SrCaLaBiO6 (Pc) by mBJ -> calculated E_g (mBJ) 3.78 eV